{"compound": "antiperovskite Y3InC", "method": "r2SCAN", "unit cell volume [Å³]": 119.0, "number of atoms in the cell": 5}
{"compound": "Zr3TiN4", "space_group": "Pm-3m", "method": "PBEsol", "cell volume [Å³]": 90.21, "number of formula units Z": 1}
{"compound": "Bi4PdTe3", "space_group": "R3m, No. 160", "method": "r2SCAN+rVV10", "volume of the conventional unit cell (hexagonal axes, Z = 3) [Å³]": 746.6}
{"compound": "Cd2ZnSe3", "space_group": "Cmc2_1, No. 36", "method": "r2SCAN", "unit cell volume (Z = 4) [Å³]": 641.4}
{"compound": "ThHg2Sn", "space_group": "Fm-3m, No. 225", "method": "r2SCAN", "volume of the unit cell (Z = 4) [Å³]": 408.3}
{"compound": "V2Nb2C3", "space_group": "C2/m, No. 12", "method": "PBEsol", "volume of the conventional unit cell (14 atoms) [Å³]": 153.2, "volume per atom [Å³]": 10.94}
{"compound": "ScHfB4", "space_group": "P6/mmm, No. 191", "method": "r2SCAN", "cell volume V (6 atoms) [Å³]": 59.76}
{"compound": "NbRh3In2", "space_group": "P4/mmm", "method": "HSE06", "conventional cell volume (6 atoms) [Å³]": 96.24}
{"compound": "Co4Pd3", "space_group": "C2/m, No. 12", "method": "PBEsol", "unit cell volume [Å³]": 173.8, "number of formula units Z": 2}
{"compound": "ScMgPt2Al", "space_group": "I-4m2, No. 119", "method": "SevenNet-0 (machine-learned potential)", "unit cell volume (Z = 2) [Å³]": 186.1}
{"compound": "hcp Cu", "method": "PET-MAD-S 1.6 (machine-learned potential)", "volume of the conventional unit cell (2 atoms) [Å³]": 22.90}
{"compound": "BaAu3Si", "space_group": "I4mm, No. 107", "method": "SevenNet-l3i5 (machine-learned potential)", "conventional cell volume (10 atoms) [Å³]": 233.6}